Crystal; Space group; System; Functional; Remark; Result
amorphous Ge23Sb22Se35.8Te19.2; -; -; r2SCAN+D3; a learned potential made the glass; formation energy E_f -0.089 eV/atom
monoclinic AlAs2LiO7; C2; -; r²SCAN; signs depend on the cell's orientation; "electro-optic coefficient r52 0.09 pm/V; electro-optic coefficient r22 -0.04 pm/V"
trigonal CoGaMn; P-3m1; -; r²SCAN; -; "modulus of rigidity (G) 64 GPa; Young's modulus 165 GPa"
a-La2O3–Ga2O3 (60 mol% La2O3, 40 mol% Ga2O3); -; -; r2SCAN+rVV10; a learned potential made the glass; "harmonic vibrational heat capacity per unit mass at 500 K 0.424 J g⁻¹ K⁻¹; harmonic vibrational heat capacity per unit mass at 600 K 0.434 J g⁻¹ K⁻¹"
MgScMoO4; Imma; at 600 K; r2SCAN+U; -; "phonon frequency at which cumulative κ_lat reaches 50% of the total 72 cm^-1; phonon frequency at which cumulative κ_lat reaches 90% of the total 171 cm^-1"
tetragonal Br5In2K3; I4/mmm; -2.4% equibiaxial strain in (100); r²SCAN; -; average volume per atom 35.3 Å³ per atom
BaSrSn4As4; P2/m; -; rVV10; -; E_f -0.58 eV/atom
tetragonal NaPd4Zn8; I4/mmm; -; r²SCAN; -; average volume per atom 15.7 Å³ per atom